Simulation summary

With r²SCAN, we obtain for Ca₃Rh₇Ga₂ in R3̄m, No. 166 (remark: metallic, and in good metals electrons carry most of the heat) a B/G of 2.30, a longitudinal sound velocity of 5.30 km/s, a transverse speed of sound of 2.78 km/s, a mean acoustic wave velocity of 3.11 km/s, a Θ_D of 358 K and a κ_ph,min of 0.91 W/(m K).
With r2SCAN+rVV10, we obtain for the (10-17) surface of CsK8Br in P3m1 a surface energy γ of 0.2 J m⁻².
Calculations on n-type carriers in columbite-type ZnV₂O₆ with r2SCAN + spin-orbit coupling yield a Seebeck coefficient at 300 K and a carrier concentration of 1e+18 cm⁻³ of -696 μV/K, a Seebeck coefficient at 300 K and a carrier concentration of 1e+19 cm⁻³ of -498 μV/K, a Seebeck coefficient at 300 K and a carrier concentration of 1e+20 cm⁻³ of -303 μV/K and a Seebeck coefficient at 300 K and a carrier concentration of 1e+21 cm⁻³ of -134 μV/K.
With r²SCAN, we obtain for a-SiO₂–MgO–TiO₂ (74 mol% SiO₂, 18 mol% MgO, 8 mol% TiO₂) (remark: a learned potential made the glass) a zero-frequency dielectric constant of 5.116.
With rVV10, we obtain for a nanosheet of ScSiSe₃ in R3̄, No. 148 (2 layers) a cleaving energy of 0.4 J m⁻².
With r2SCAN+rVV10, we obtain for BaCuSn₃ in I4mm, No. 107 a volume of 26 Å^3/atom.
With r²SCAN, we obtain for Li₁₀N₃I in P6̄m2, No. 187 a modulus of the iodine nuclear quadrupole coupling e²Qq/h of 29.1 MHz and a maximum iodine nuclear quadrupole resonance (NQR) frequency of 8.72 MHz.
With PET-MAD-S 1.6 (machine-learned potential), we obtain for NaLiRaSnSe₄ in I4̄, No. 82 (-1.6% biaxial strain in the (001) plane) a total energy per atom referenced to zero strain of 2.772 meV per atom and an average in-plane stress (σ_xx + σ_yy)/2 (tensile > 0) of -0.920 GPa.
Calculations on CsCrF₆ in R3̄m, No. 166 with r2SCAN+U shifted to the HSE06 gap yield a direct-transition absorption onset at α = 1 × 10⁴ cm⁻¹ of 4.31 eV, a calculated optical absorption onset relative to E_g of 1.45 eV, a direct-transition absorption onset at α = 10 × 10⁴ cm⁻¹ of 4.73 eV, a direct optical absorption coefficient α at λ = 589 nm of 0.00 per μm and a η_max of an ideal 0.5 μm thick solar cell (direct transitions only) of 1.2 %.
With r2SCAN+U, we obtain for LiCuFeO4 in Imma a main component V_zz of the EFG tensor at Li of -0.081 ×10²¹ V/m², a η_Q(Li) of 0.31, a modulus of the lithium nuclear quadrupole coupling e²Qq/h of 0.079 MHz, a maximum lithium nuclear quadrupole resonance (NQR) frequency of 0.040 MHz, a main component V_zz of the EFG tensor at Cu of -16.6 ×10²¹ V/m² and a η_Q(Cu) of 0.21.
Calculations on ML MoSe₂ contacted by NbC(100) with r2SCAN+rVV10 yield a work of adhesion W_adh for rigid separation of 0.591 J m⁻², an interfacial spacing of 3.11 Å, a contact work function of 3.73 eV and a vacuum level with the sheet relative to that without it of 0.398 eV.
Calculations on a-Si₀.₈₁La₀.₁₄Al₀.₀₅O₁.₄₁N₀.₃₃ with r2SCAN+rVV10 (remark: a learned potential made the glass; this method failed its lab check; its conductivities tend to be low) yield an Allen-Feldman thermal conductivity at 600 K of 1.04 W/(m K).
With r²SCAN, we obtain for Ca₂Pt₇GaSi₃ in I4̄m2, No. 119 an unscreened plasma energy of the conduction electrons of 3.28 eV, a lowest principal unscreened plasma frequency of 1.66 eV, a lowest plasmon energy of 14.92 eV, a plasmonic figure of merit −ε′/ε″ at 633 nm of 0.06, a total solar absorptance of an opaque surface of 42 % and a daylight transmittance of a 10 nm film of 20 %.
Calculations on CuGeF6 in P-1 (-1% biaxial strain in the (001) plane) with SevenNet-0 (machine-learned potential) yield a total energy per atom referenced to zero strain of 0.283 meV per atom and an average in-plane stress (σ_xx + σ_yy)/2 (tensile > 0) of -0.368 GPa.
Calculations on MgNbRu₂ in P4/mmm, No. 123 with r²SCAN yield a volume of 15 Å^3/atom.
Calculations on CoCu₄(101̄1) surface in R3̄m, No. 166 (8.6 Å film) with GGA-PBEsol yield a calculated energy gap of 0.0 eV.
With r²SCAN, we obtain for TiNb₂V in P4/mmm, No. 123 a volume of 17 Å^3/atom.
Calculations on BaZn₂Bi₂ in Pnma, No. 62 with r2SCAN+rVV10 yield an orbital-resolved DOS at E_F for Ba 5d (eV⁻¹ per Ba atom) of 0.018, an orbital-resolved DOS at E_F for Zn 3d (eV⁻¹ per Zn atom) of 0.001, an orbital-resolved DOS at E_F for Bi 6s (eV⁻¹ per Bi atom) of 0.002 and an orbital-resolved DOS at E_F for Bi 6p (eV⁻¹ per Bi atom) of 0.029.
Calculations on Sc₄SnC₂S in P6̄m2, No. 187 with r²SCAN yield a DOS at the Fermi level of 0.19 per eV per atom.
Calculations on Mn₃Co₄Ge in I4/mmm, No. 139 (+1.6% biaxial strain in the (100) plane) with r²SCAN yield a net magnetic moment μ of 1.6 Bohr magnetons per atom.
With PBEsol+DMFT, we obtain for ZrTi₂Si₂ in P4/mbm, No. 127 (-3% uniaxial strain along [001]) a largest long-lived d-shell local moment in the paramagnetic state of 0.113 Bohr magnetons, a largest unscreened (instantaneous) d-shell local moment of 1.636 Bohr magnetons and a m*/m_band of 1.104.
Calculations on migration of the S interstitial in bixbyite Y₂O₃ (doubly positive) with RPA+ on HSE06's orbitals (remark: this method missed its lab check) yield an energy barrier for migration in three dimensions of 1.29 eV.
Calculations on HfPt₃Al in C2/m, No. 12 with r²SCAN yield a color coordinate L* of 76, an a* (CIELAB colour) of 0.00, a color parameter b* of 6 and a C* of 6.
Calculations on Zr₃Fe₈Co in R3m, No. 160 with r2SCAN + spin-orbit coupling yield a spin magnetisation of 1.22 T.